Calculated properties

We ran r²SCAN on barium monoferrite (BaFe₂S₄) and found that its magnetic moment per atom is 0.00 μB/atom.

We ran r2SCAN+rVV10 on Mg₂RhCuSb₂ (I4̄2d) and found that its magnetic moment per atom is 0.00 μB/atom.

We ran HISS on Mn2Li3Au3 (Pmmm) (remark: not the ground state) and found that its magnetic moment per atom is 1.19 μB/atom.

When Lu₄Cu₄O₉ (P2₁/m) is calculated with r2SCAN+U, the magnetic moment per atom is 0.00 μB/atom.

We ran r2SCAN+D4 on Y₂Cu₂O₃HSeS (R3̄m) and found that its magnetic moment per atom is 0.00 μB/atom.

We ran HISS on InGa3TiSb5 (R3m) and found that its magnetic moment per atom is 0.10 μB/atom.

We ran r²SCAN on Ti₂AgAl₃ (R3̄m) and found that its magnetic moment per atom is 0.31 μB/atom.

When PtSi₂ (Pnnm) is calculated with r²SCAN, the magnetic moment per atom is 0.00 μB/atom.

When CaRuInGe₂ (Pmmn) is calculated with r²SCAN, the magnetic moment per atom is 0.00 μB/atom.

When Ca₅VO₆ (C2/m) is calculated with r2SCAN+U, the magnetic moment per atom is 0.00 μB/atom.

We ran HSE06+D3 on WMoS4 (Pm) and found that its magnetic moment per atom is 0.00 μB/atom.

When Rb₃OCl (Pnma) is calculated with r²SCAN, the magnetic moment per atom is 0.00 μB/atom.

We ran r2SCAN+rVV10 on SrTe (Cmcm) and found that its magnetic moment per atom is 0.00 μB/atom.

We ran r²SCAN on Ba₂AmZrO₆ (P4/mmm) and found that its magnetic moment per atom is 0.00 μB/atom.

We ran N12 on GeCu₂O₄ (C2/c) (-1.5% (110) biaxial strain) and found that its magnetic moment per atom is 0.00 μB/atom.

We ran r²SCAN on NaTl₃ (I4/mmm) and found that its magnetic moment per atom is 0.00 μB/atom.

We ran r²SCAN on Ag₇Cd (Fm3̄m) and found that its magnetic moment per atom is 0.00 μB/atom.

We ran PBEsol+SOC on BaIrSnO₆ (P312) (in the BaIrGeO₆ lattice) and found that its magnetic moment per atom is 0.21 μB/atom.

When Ag₂MnGaSe₄ (I4̄) is calculated with r2SCAN+rVV10, the magnetic moment per atom is 0.50 μB/atom.

We ran r²SCAN on Mg₁₅NbSi₁₆O₄₈ (Cm) (remark: the magnetic order is undecided) and found that its magnetic moment per atom is 0.01 μB/atom.

When Li₄ZnTeO₆ (Fdd2) is calculated with HSE, the magnetic moment per atom is 0.00 μB/atom.

When MnFe₄Ir₁₅ (P4/mmm) is calculated with r²SCAN, the magnetic moment per atom is 0.00 μB/atom.

When Fe2Co6H (Fm-3m) is calculated with r²SCAN, the magnetic moment per atom is 1.78 μB/atom.

We ran r²SCAN on the Co₄Pt₃Pd₂Ni (110) surface (P4/mmm) (thickness t = 5.6 Å) and found that its magnetic moment per atom is 1.13 μB/atom.

When Fe₂CoAlC (P4/mmm) (P = 6 GPa) is calculated with OFR2, the magnetic moment per atom is 0.39 μB/atom.

When Hf₃VRu₄ (P4/mmm) is calculated with r²SCAN, the magnetic moment per atom is 0.00 μB/atom.

We ran r²SCAN on Np₂H₂SeS (P3̄m1) and found that its magnetic moment per atom is 0.00 μB/atom.

We ran r2SCAN+rVV10 on 1T-VCl₂ (remark: in its own antiferromagnetic order) and found that its magnetic moment per atom is 0.00 μB/atom.

We ran PBEsol+U on Ba₂FePbO₆ (Fm3̄m) (P = 6 GPa) (remark: not the ground state) and found that its magnetic moment per atom is 0.40 μB/atom.

We ran GGA-PBEsol on Hf₉CdSn₂ (P4/mmm) and found that its magnetic moment per atom is 0.00 μB/atom.

We ran r²SCAN on ZrPtBe (Pnma) and found that its magnetic moment per atom is 0.00 μB/atom.

When Y₃ScGa₂ (Ibam) is calculated with r²SCAN, the magnetic moment per atom is 0.39 μB/atom.